## Mn2SbN3 in Cmc21
DFT-r2SCAN results
conventional cell volume: 326.2 Å³
number of formula units Z: 4
volume per atom: 13.59 Å³

## InNaO in P4/mmm, No. 123
WC results
conventional cell volume: 50.45 Å³
number of formula units Z: 1